{"formula": "Ba3In2Sb4", "sg": "C2/c", "case": "121Sb Mössbauer spectrum", "xc": "r²SCAN+rVV10", "average isomer shift relative to InSb [mm/s]": 0.53}
{"formula": "Sr5Al2Sb6", "sg": "Pnma", "case": "121Sb Mössbauer spectrum", "xc": "r²SCAN+rVV10", "average isomer shift relative to InSb [mm/s]": 0.79}
{"formula": "Ca3Al2Sb4", "sg": "Pnnm", "case": "121Sb Mössbauer spectrum", "xc": "r²SCAN+rVV10", "average isomer shift relative to InSb [mm/s]": 1.22}
{"formula": "Fe7Sb10O18Cl8", "sg": "P-1", "case": "121Sb Mössbauer spectrum", "xc": "r²SCAN+rVV10", "average isomer shift relative to InSb [mm/s]": -4.13}
{"formula": "Sb3O4F", "sg": "Cc", "case": "121Sb Mössbauer spectrum", "xc": "r2SCAN", "average isomer shift relative to InSb [mm/s]": -3.93}